DFT results

Q: What does PET-MAD-S 1.6 (machine-learned potential) give for Pd8SnPb3 (Pm)?
A: The cell volume is 213.1 Å³ and the number of atoms in the cell is 12.